DFT results

| crystal | space group | functional | remark | result |
|---|---|---|---|---|
| thallium niobate | R3m | r2SCAN+rVV10 | - | magnetic moment per formula unit 0.00 μB |
| barium titanium ruthenium oxide Ba₂TiRuO₆ | P4/mmm | DFT-r2SCAN | another spin order may be lower | total magnetic moment 2.03 μB per formula unit |
| nickel zirconium oxide NiZrO₃ | R3c | DFT-HSE06 | - | magnetic moment 0.00 μB/formula unit |
| MnMoPtNi intermetallic | Pmmm | DFT-r2SCAN | doubtful; another spin order may be lower | magnetic moment 1.02 μB/formula unit |
| CaClF | Pnma | DFT-PBE | - | total magnetic moment 0.00 μB per formula unit |
| MgNi₇ intermetallic | Fm3̄m | DFT-r2SCAN | - | net magnetisation 4.12 μB per formula unit |
| LuU2O6 | P-1 | DFT-r2SCAN | - | total magnetic moment 3.00 μB per formula unit |
| SnS2 | Fd-3m | r2SCAN+rVV10 | - | net moment m per formula unit 0.00 μB |
| La₃Pt₄Zn₄ intermetallic | Immm | DFT-r2SCAN | - | total spin moment per formula unit 0.00 μB |
| Na2Ba2Po2O | I4/mmm | DFT-r2SCAN | - | net magnetic moment 0.00 μB per formula unit |
| Sc₄AgCu intermetallic | P4/mmm | DFT-PBEsol | another spin order may be lower | total magnetic moment 1.45 μB per formula unit |
| tungsten vanadium nitride WVN₂ | P4/mmm | DFT (LDA) | doubtful | net magnetic moment 0.20 μB per formula unit |
| FePd₁₂Ag₃ intermetallic | P4/mmm | DFT-r2SCAN | - | net moment 6.21 μB/formula unit |
| copper molybdenum rhenium telluride Cu₅MoRe₃Te₁₆ | P4̄2m | DFT-r2SCAN | - | total spin moment 0.00 μB/formula unit |
| nickel vanadium oxide Ni₃VO₅ | P1̄ | r2SCAN+U | - | net magnetic moment 3.00 μB per formula unit |
| Mn₂FeNi₉ intermetallic | P3̄m1 | optB88-vdW | - | total spin moment 14.57 μB/formula unit |
| Pb8Fe2O11 | P4/nnc | DFT-r2SCAN | - | net moment m per formula unit 0.00 μB |
| manganese vanadium nitride Mn₄VN₅ | I4̄ | DFT-r2SCAN | - | net moment per formula unit 0.00 μB |
| MnCo₄Ni₄ intermetallic | I4/mmm | DFT-PBEsol | - | net moment per formula unit 11.88 μB |
| Co₂PtGe₄As₂ | P2₁/c | DFT-r2SCAN | the magnetic order is undecided | magnetic moment 0.00 μB per formula unit |
| Fe2CoMn | R3m | DFT-PBE | doubtful; another spin order may be lower | net magnetic moment 3.68 μB/formula unit |
| mercury tantalum sulfide HgTaS₂ | P6₃/mmc | DFT-PBEsol | - | net moment per formula unit 0.00 μB |
| rubidium beryllium fluoride RbBe₂F₅ | P321 | DFT-r2SCAN | - | magnetic moment 0.00 μB/formula unit |
| bismuth gallium sulfide BiGaS₃ | Pm | r2SCAN+rVV10 | - | net moment m per formula unit 0.00 μB |
| sodium cadmium tin sulfide Na₂CdSnS₄ | I4̄ | HSEsol | - | magnetic moment per formula unit 0.00 μB |
| RaVHO₂ | Cmcm | r2SCAN+U+rVV10 | - | total spin moment per formula unit 0.00 μB |
| AsO₂Cl₃ | C2/c | r2SCAN+D4 | - | total spin moment per formula unit 0.00 μB |
| TbAuSi | P63/mmc | DFT-PBE | 4f moments left out | magnetic moment 0.00 μB per formula unit |
| Li₂CdZn intermetallic | F4̄3m | r2SCAN+rVV10 | - | net magnetic moment 0.00 μB/formula unit |
| CoFe intermetallic | Fd3̄m | DFT-PBEsol | doubtful | total spin moment 3.53 μB per formula unit |
| TiMn₆Al₅ intermetallic | Immm | DFT-r2SCAN | - | net magnetic moment 11.00 μB/formula unit |
| NiFe intermetallic | C2/m | DFT-r2SCAN | - | magnetic moment 3.45 μB/formula unit |